Calculated properties

r2SCAN + SOC run on orthorhombic ZnSnN2 (space group Pna21) finished: valence-band spin splitting = 0.00 meV, k-linear spin-splitting coefficient of the valence band = 0.09 eV Å, conduction-band spin splitting = 0.00 meV
r2SCAN + SOC run on triclinic cadmium hydrazinium sulfate (space group P-1, no. 2), hole carriers finished: peak relaxation-time-normalized power factor at 300 K = 11 ×10¹⁰ W/(m K² s), peak relaxation-time-normalized power factor at 600 K = 17 ×10¹⁰ W/(m K² s), peak relaxation-time-normalized power factor at 900 K = 18 ×10¹⁰ W/(m K² s)
rev-vdW-DF2 run on r-BN (space group R3m) (remark: doubtful: two programs disagree under rev-vdW-DF2) finished: orientation-averaged phonon thermal conductivity at 300 K = 246.4 W m-1 K-1, lattice thermal conductivity perpendicular to the c axis at 300 K = 365.4 W m-1 K-1, lattice thermal conductivity parallel to c (300 K) = 8.390 W m-1 K-1 [observed: BN (cubic, F-43m): thermal conductivity = 6 W/(cm K) (polycrystal); BN (hexagonal (α-BN), P63/mmc): thermal conductivity = 2.9 W/(m K) (along c); BN (hexagonal, P63/mmc): thermal conductivity = 400 W/(m K) (in the basal plane)]
r2SCAN meta-GGA run on tetragonal Ba4InO (space group I41/a, no. 88) finished: n(Ba 5p) per atom summed over filled states = 5.9, centroid of the occupied Ba 5p PDOS (EF = 0) = -14.46 eV, n(In 5s) per atom summed over filled states = 1.7, centroid of the occupied In 5s PDOS (EF = 0) = -4.87 eV, n(In 5p) per atom summed over filled states = 3.4, centroid of the occupied In 5p PDOS (EF = 0) = -0.69 eV
r2SCAN+U, with HSE06's ε∞ run on clinopyroxene CaMnGe2O6 finished: highest optical phonon frequency for q → 0 including the nonanalytic term = 875 cm^-1, greatest of the three principal refractive indices = 1.85
r2SCAN+rVV10 run on Nb2IrTe6 (space group P-31m), (0001) surface finished: work function = 4.55 eV
r2SCAN+rVV10 run on monoclinic Tl2UPuS4 (space group P2/m, no. 10) finished: modulus of the U atomic spin moment with SO coupling = 2.26 Bohr magnetons, modulus of the Pu atomic spin moment with SO coupling = 4.63 Bohr magnetons
r2SCAN with HSE06 band edges run on rhombohedral ScRhF6 (space group R-3, no. 148), F vacancy defect (VF) finished: full width at half maximum of the emission band at 300 K for electron capture at charge +1 = 0.72 eV
HSE06 hybrid DFT run on rhombohedral Cu2Cr3TiSe8 (space group R-3m, no. 166) finished: calculated VBM–CBM gap = 0.00 eV
r2SCAN shifted to the HSE06 gap run on tetragonal BaPbCu2F8 (space group I422, no. 97) finished: n(0) = 1.58, ε_inf = 2.50, index of refraction n for 589 nm light = 1.60, birefringence in the long-wavelength limit = 0.022, Δn(589 nm) = 0.025, Vd = 53
r2SCAN with HSE06 band edges run on Sr2O(CN2) (space group R-3m), O on N's site finished: ZPL for capture of a valence-band hole (initial charge state -1) = 2.68 eV, ΔEb (classical, nonradiative hole capture, q = -1) = 0.01 eV
PET-OMat-S (machine-learned potential) run on tetragonal MgLa2Ga3 (space group P4/mmm, no. 123) (remark: without LO-TO splitting) finished: ω_max(Γ) = 203 cm^-1
r2SCAN + SOC run on monoclinic BaLuF5 (space group C2/c, no. 15) finished: valence-band spin splitting = 0.00 meV, k-linear spin-splitting coefficient of the valence band = 0.00 eV Å, conduction-band spin splitting = 0.00 meV, coefficient α of the linear-in-k spin splitting in the conduction band = 0.00 eV Å
r2SCAN+rVV10 shifted to the HSE06 gap run on monoclinic Cs3PaU2As6 (space group C2/m, no. 12) finished: real part of the refractive index at 589 nm with the electric field 4° off the a axis = 3.41, refractive index at 589 nm for light polarized along b = 3.39, principal refractive index at 589 nm (axis nearly normal to the ab plane) = 3.19
r2SCAN meta-GGA run on La3Cu4Sb4O2 (space group I4/mmm) finished: ε″ (interband, 3 eV) = 11, ε″ (interband, 5 eV) = 7.2
r2SCAN meta-GGA run on TbNbO4 (space group C2/c) (remark: 4f levels left out) finished: formation energy relative to the convex hull = 0.0 meV atom⁻¹, calculated density = 7.04 g/cc
r2SCAN and r2SCAN+rVV10 run on cubic ordered Cd0.25Zn0.75Te (space group P-43m, no. 215) (remark: signs depend on the cell's orientation) finished: lattice contribution to the linear electro-optic coefficient r41 = -0.30 pm/V
r2SCAN meta-GGA run on (107) orthorhombic Ba3Sr4O7 surface (space group Immm, no. 71), top layer O, then Ba3Sr4O5 finished: direction-averaged surface stress (tensile positive) = 1.7 N/m
PET-OMAD-S (machine-learned potential) run on SrZrO3 (space group R3c) finished: lowest ω_opt(Γ) (< 0 if imaginary) = -30.80 cm^-1
r2SCAN+rVV10 run on rhombohedral In7As5S3 (space group R3m, no. 160), temperature: 300, grain: 50 finished: lattice contribution to the thermal conductivity at 300 K, maximized over direction (Boltzmann equation, r2SCAN functional) = 8.44 W m-1 K-1, isotopically pure average lattice thermal conductivity at 300 K (r2SCAN, BTE) = 7.96 W m-1 K-1, relative weight of four-phonon processes in the scattering of heat-conducting phonons at 300 K (r2SCAN Boltzmann transport) = 16.9 %, thermal-conductivity-weighted median phonon mean free path at 300 K from r2SCAN BTE calculations = 170.4 nm, r2SCAN-BTE κl ∥ a at 300 K = 7.71 W m-1 K-1, b-axis κl at T = 300 K obtained by solving the BTE with the r²SCAN functional = 7.71 W m-1 K-1
r2SCAN shifted to the HSE06 gap run on orthorhombic cobalt phosphoselenide (space group Pca21, no. 29) finished: calculated absorption onset relative to the band gap = 0.45 eV, direct optical absorption onset E_onset at 10 μm⁻¹ = 2.29 eV, α_dir(589 nm) = 0.00 per μm, ideal PCE at 0.5 μm absorber thickness (direct transitions only) = 14.7 %
r2SCAN meta-GGA run on tetragonal Cu2MgO4 (space group I41/a, no. 88), temperature: 300 K finished: frequency at 50% cumulative lattice thermal conductivity for 100 nm grains = 97 cm^-1, frequency at 90% cumulative lattice thermal conductivity for 100 nm grains = 302 cm^-1
r2SCAN meta-GGA run on CrB-type calcium monosilicide (space group Cmcm, no. 63) finished: average phonon frequency of the Ca atoms = 173 cm^-1, average phonon frequency of the Si atoms = 245 cm^-1
r2SCAN meta-GGA run on monoclinic Sc2Ti3TaN6 (space group C2/m, no. 12) finished: ε″ (interband, 0.5 eV) = 156, ε″ (interband, 0.75 eV) = 57, ε″ (interband, 1 eV) = 19, ε″ (interband, 1.25 eV) = 9.2, ε″ (interband, 1.5 eV) = 5.5, ε″ (interband, 2 eV) = 2.7